Computed values

r²SCAN run on WC-type NbN (P6̄m2, #187), isolated Co solute atom (remark: it replaces Nb) finished: ΔH_soln (at solute saturation) = 2.00 eV, volume change = -3.1 Å³ per solute atom, solute magnetic moment = 1.6 μB
r²SCAN+rVV10 run on Y₂SiI₂ (P3̄m1, #164) finished: enthalpy of formation = -1.35 eV per atom
r²SCAN run on ZrPdSb (Pnma) finished: Zr 4d PDOS at EF (states/eV/Zr atom) = 0.86, Pd 4d PDOS at EF (states/eV/Pd atom) = 0.16, Sb 5s PDOS at EF (states/eV/Sb atom) = 0.008, Sb 5p PDOS at EF (states/eV/Sb atom) = 0.098
r²SCAN run on yttrium vanadium oxide YVO₄ (I4₁/amd, #141) finished: O-site Vzz = 1.96 ×10²¹ V/m², O quadrupolar asymmetry parameter ηQ = 0.75, absolute value of the nuclear quadrupole coupling constant of oxygen = 1.21 MHz, max. NQR freq. (O) = 0.335 MHz
HISS run on NbWS₃Se (Pm, #6), two-dimensional (2D) nanosheet, 2-layer-thick film finished: calculated band gap Eg = 0.00 eV
r²SCAN run on Sr₂N₂S (C2/c, #15) finished: N 2p orbital occupancy per atom = 3.8, barycentre of the filled part of the N 2p band referenced to the valence band edge Ev = -5.31 eV, S 3p orbital occupancy per atom = 5.4, barycentre of the filled part of the S 3p band referenced to the valence band edge Ev = -2.75 eV
r²SCAN run on VMoPt6 (C2/m) finished: resistivity × MFP, worst axis = 20.7 ×10⁻¹⁶ Ω m²
SevenNet-0 (machine-learned potential) run on CdGaAlSSe₃ (P1, #1) finished: frequency of the lowest Γ-point optical mode (negative values denote imaginary frequencies) = 60.01 cm-1